Simulation summary

According to r2SCAN, TiZn7 (space group R-3m) has an energy above the convex hull of 71 meV atom⁻¹, a cohesive energy of 1.93 eV atom⁻¹, an electronic DOS g(E_F) of 0.39 per eV per atom, a bare electronic specific heat coefficient γ of 7.36 mJ/(mol K²) and a calculated density of 7.23 g/cm3.

At the r2SCAN level, Sr3MgGa2 (space group P4/mmm) shows an energy above the convex hull of 89 meV atom⁻¹, a cohesive energy of 2.41 eV atom⁻¹, an electronic DOS g(E_F) of 0.63 per eV per atom, a bare electronic specific heat coefficient γ of 8.82 mJ/(mol K²) and a calculated density of 3.75 g/cm3.